First-principles data

DFT-r2SCAN predicts that orthorhombic Al1 N1 O1 Sr1 (No. 29) has a rms displacement along one axis at 0 K (Sr) of 0.043 Å, a rms displacement along one axis at 0 K (Al) of 0.043 Å, a rms displacement along one axis at 0 K (O) of 0.063 Å and a rms displacement along one axis at 0 K (N) of 0.054 Å.

r²SCAN+U gives BaMnIrO6 (P312) a rms displacement along one axis at 0 K (Ba) of 0.039 Å, a rms displacement along one axis at 0 K (Mn) of 0.037 Å, a rms displacement along one axis at 0 K (Ir) of 0.028 Å and a rms displacement along one axis at 0 K (O) of 0.057 Å.

r²SCAN+rVV10 gives Sr5Bi2O2 (P4/mmm) a rms displacement along one axis at 0 K (Sr) of 0.045 Å, a rms displacement along one axis at 0 K (Bi) of 0.036 Å and a rms displacement along one axis at 0 K (O) of 0.063 Å.

r²SCAN+U gives triclinic CoMoO3(SeO3)·H2O (No. 2) a rms displacement along one axis at 0 K (Co) of 0.044 Å, a rms displacement along one axis at 0 K (Mo) of 0.033 Å, a rms displacement along one axis at 0 K (H) of 0.137 Å, a rms displacement along one axis at 0 K (Se) of 0.039 Å and a rms displacement along one axis at 0 K (O) of 0.063 Å.

r²SCAN+rVV10 gives monoclinic Al2 Se3 (No. 9) a rms displacement along one axis at 0 K (Al) of 0.053 Å and a rms displacement along one axis at 0 K (Se) of 0.045 Å.

DFT-r2SCAN predicts that tetragonal Ca2 O1 Sc2 Si2 (No. 139) has a rms displacement along one axis at 0 K (Ca) of 0.053 Å, a rms displacement along one axis at 0 K (Sc) of 0.045 Å, a rms displacement along one axis at 0 K (Si) of 0.052 Å and a rms displacement along one axis at 0 K (O) of 0.057 Å.

DFT-r2SCAN gives α-NdB3O6 a rms displacement along one axis at 0 K (Nd) of 0.031 Å, a rms displacement along one axis at 0 K (B) of 0.051 Å and a rms displacement along one axis at 0 K (O) of 0.056 Å.

DFT-r2SCAN predicts that orthorhombic CoC2N4H2 (No. 58) has a rms displacement along one axis at 0 K (Co) of 0.046 Å, a rms displacement along one axis at 0 K (C) of 0.062 Å, a rms displacement along one axis at 0 K (N) of 0.067 Å and a rms displacement along one axis at 0 K (H) of 0.137 Å.

DFT-r2SCAN predicts that LiGa(SeO3)2 (I-42d) has a rms displacement along one axis at 0 K (Li) of 0.093 Å, a rms displacement along one axis at 0 K (Ga) of 0.038 Å, a rms displacement along one axis at 0 K (Se) of 0.039 Å and a rms displacement along one axis at 0 K (O) of 0.060 Å.

DFT-r2SCAN predicts that cubic Li2 Mg1 Si1 (No. 215) has a rms displacement along one axis at 0 K (Li) of 0.099 Å, a rms displacement along one axis at 0 K (Mg) of 0.060 Å and a rms displacement along one axis at 0 K (Si) of 0.056 Å.

r²SCAN+U gives A-site-ordered perovskite LaCu3Fe4O12 a rms displacement along one axis at 0 K (La) of 0.031 Å, a rms displacement along one axis at 0 K (Cu) of 0.036 Å, a rms displacement along one axis at 0 K (Fe) of 0.038 Å and a rms displacement along one axis at 0 K (O) of 0.053 Å.

DFT-r2SCAN gives cubic Ag1 Cr4 S8 Zn1 (No. 216) a rms displacement along one axis at 0 K (Ag) of 0.043 Å, a rms displacement along one axis at 0 K (Zn) of 0.046 Å, a rms displacement along one axis at 0 K (Cr) of 0.044 Å and a rms displacement along one axis at 0 K (S) of 0.049 Å.